At the DFT (r2SCAN) level, NbRhCu [I4mm] shows an EFG V_zz (Cu) of -0.59 ×10²¹ V/m², a copper electric field gradient (EFG) asymmetry parameter of 0.00, a magnitude of e²qQ/h at the Cu site of 3.12 MHz and a highest ν_NQR(Cu) of 1.56 MHz.
At the r2SCAN+rVV10 level, Fr2NaSb [P63/mmc] shows an EFG V_zz (Sb) of -0.43 ×10²¹ V/m², an antimony electric field gradient (EFG) asymmetry parameter of 0.00, a magnitude of e²qQ/h at the Sb site of 5.62 MHz and a highest ν_NQR(Sb) of 1.69 MHz.
According to DFT (r2SCAN), Na2Ba4Tc2O11 [Amm2] has an EFG V_zz (Ba) of 7.39 ×10²¹ V/m², a barium electric field gradient (EFG) asymmetry parameter of 0.76, a magnitude of e²qQ/h at the Ba site of 42.1 MHz and a highest ν_NQR(Ba) of 23.0 MHz.
At the DFT (r2SCAN) level, Sc4Ni2Ru [R-3m] shows an EFG V_zz (Ni) of -1.15 ×10²¹ V/m², a nickel electric field gradient (EFG) asymmetry parameter of 0.00, a magnitude of e²qQ/h at the Ni site of 4.49 MHz, a highest ν_NQR(Ni) of 2.25 MHz, an EFG V_zz (Ru) of 0.65 ×10²¹ V/m² and a ruthenium electric field gradient (EFG) asymmetry parameter of 0.00.
According to r2SCAN+U, FrZnVF6 [Imma] has an EFG V_zz (Fr) of 1.32 ×10²¹ V/m², a francium electric field gradient (EFG) asymmetry parameter of 0.62, an EFG V_zz (Zn) of -3.87 ×10²¹ V/m², a zinc electric field gradient (EFG) asymmetry parameter of 0.15, a magnitude of e²qQ/h at the Zn site of 11.4 MHz and a highest ν_NQR(Zn) of 3.41 MHz.
At the DFT (r2SCAN) level, ZrNi2B2 [I4/mmm] shows an EFG V_zz (Zr) of 0.47 ×10²¹ V/m², a zirconium electric field gradient (EFG) asymmetry parameter of 0.00, a magnitude of e²qQ/h at the Zr site of 2.00 MHz, a highest ν_NQR(Zr) of 0.601 MHz, an EFG V_zz (Ni) of 0.20 ×10²¹ V/m² and a nickel electric field gradient (EFG) asymmetry parameter of 0.00.
At the DFT (r2SCAN) level, LaNiZn2Ga [Imm2] shows an EFG V_zz (La) of 8.14 ×10²¹ V/m², a lanthanum electric field gradient (EFG) asymmetry parameter of 0.18, a magnitude of e²qQ/h at the La site of 40.6 MHz, a highest ν_NQR(La) of 8.66 MHz, an EFG V_zz (Ni) of 0.93 ×10²¹ V/m² and a nickel electric field gradient (EFG) asymmetry parameter of 0.97.
At the DFT (r2SCAN) level, L12 Cu3Ag [Pm-3m] shows an EFG V_zz (Cu) of 0.50 ×10²¹ V/m², a copper electric field gradient (EFG) asymmetry parameter of 0.00, a magnitude of e²qQ/h at the Cu site of 2.65 MHz, a highest ν_NQR(Cu) of 1.32 MHz and an EFG V_zz (Ag) of 0.00 ×10²¹ V/m².
According to DFT (r2SCAN), Sc4NiPt2Zn [R-3m] has an EFG V_zz (Ni) of 0.32 ×10²¹ V/m², a nickel electric field gradient (EFG) asymmetry parameter of 0.00, a magnitude of e²qQ/h at the Ni site of 1.26 MHz, a highest ν_NQR(Ni) of 0.632 MHz, an EFG V_zz (Zn) of -0.48 ×10²¹ V/m² and a zinc electric field gradient (EFG) asymmetry parameter of 0.00.
At the r2SCAN+rVV10 level, TlPmGeS4 [P21/m] shows an EFG V_zz (Tl) of 5.75 ×10²¹ V/m², a thallium electric field gradient (EFG) asymmetry parameter of 0.09, an EFG V_zz (Ge) of -2.97 ×10²¹ V/m², a germanium electric field gradient (EFG) asymmetry parameter of 0.15, a magnitude of e²qQ/h at the Ge site of 14.1 MHz and a highest ν_NQR(Ge) of 2.34 MHz.
According to DFT (r2SCAN), Ca2YAl9 [R-3m] has an EFG V_zz (Ca) of -0.21 ×10²¹ V/m², a calcium electric field gradient (EFG) asymmetry parameter of 0.00, a magnitude of e²qQ/h at the Ca site of 0.203 MHz, a highest ν_NQR(Ca) of 0.044 MHz, an EFG V_zz (Y) of 2.51 ×10²¹ V/m² and an yttrium electric field gradient (EFG) asymmetry parameter of 0.00.
At the DFT (r2SCAN) level, Ti4Pd4Au [I4/mmm] shows an EFG V_zz (Ti) of -0.71 ×10²¹ V/m², a titanium electric field gradient (EFG) asymmetry parameter of 0.35, a magnitude of e²qQ/h at the Ti site of 4.22 MHz, a highest ν_NQR(Ti) of 0.892 MHz, an EFG V_zz (Pd) of -3.25 ×10²¹ V/m² and a palladium electric field gradient (EFG) asymmetry parameter of 0.37.